At the r2SCAN level, rock-salt BaO (No. 225) shows an αV/3 at 300 K of 15.2 ×10⁻⁶ K⁻¹, a mean αL (300–1000 K) of 15.7 ×10⁻⁶ K⁻¹, a fully quasi-harmonic thermal expansion coefficient at 300 K of 16.7 ×10⁻⁶ K⁻¹, a mean Gruneisen coefficient γ(300 K) of 1.86, a rate of pressure rise with temperature at constant volume at 300 K of 3.4 MPa/K and a volumetric expansion from zero-point vibrations relative to the static lattice of 0.50 % of volume. Experimentally, it has a linear thermal expansion coefficient of 17.8 10⁻⁶/K (cubic) and a Grüneisen parameter of 1.56.